DFT results

Within DFT-HSE06, BeIn₂O₄ (No. 139) is found to have a calculated band gap of 1.15 eV.